Calculated properties

We ran r²SCAN on monoclinic WVN2 (No. 15) and found that its conventional cell volume (Z = 8) is 300.3 Å³.